With DFT (r2SCAN), we obtain for tetragonal Gd2NbPt5Se (P4/nmm, no. 129) a net magnetic moment μ of 0.00 μB/atom.

With rev-vdW-DF2, we obtain for monoclinic HfSeBr2 (C2/m, no. 12) a net magnetic moment μ of 0.00 μB/atom.

With DFT (LDA), we obtain for tetragonal YScGa2N4 (P4mm, no. 99) (on the lattice of YScIn2N4) (remark: doubtful: the gap is so narrow that the bands may be inverted) an electron band mass of 0.10 m_e.

With PBE+D3(BJ), we obtain for a sheet of HfSTe (P3m1) (2 layers) a cleavage energy Ecl of 0.45 J m-2.

With r²SCAN+rVV10, we obtain for NaAl3P2Se2 (P-4m2) a theoretical density of 2.89 g/cc, a decomposition energy (negative if stable) of 34 meV/atom and a cohesive energy (E_coh) of 4.04 eV atom⁻¹.

With DFT-PBEsol, we obtain for cubic ordered AlSb0.75As0.25 (P-43m, no. 215) (remark: doubtful) a mean electronic dielectric constant ε∞ of 11.69 and a n_avg (long-wavelength limit, mean over directions) of 3.418.

Calculations on MnNbSbO6 (P42nm) with r²SCAN+U yield a decomposition energy (negative if stable) of 30 meV/atom.

Calculations on 1T-Li2MnO2 (double counting: following, kelvin: 600) with PBEsol+DMFT at 600 K, paramagnetic yield a paramagnetic bandgap Eg calculated with DMFT of 4.9 eV, a largest long-lived local moment of the paramagnet along a single axis from dynamical mean-field theory of 4.9 Bohr magnetons and a largest equal-time local moment ⟨m_z²⟩^(1/2) from dynamical mean-field theory (DMFT) of 4.87 Bohr magnetons.